Simulation summary

MnGeO3 (space group Pbca) by PBE0 → cell volume V 988.0 Å³, number of formula units Z 16
TiHfCN (space group C2/m, No. 12) by r2SCAN → cell volume V (Z = 4) 175.3 Å³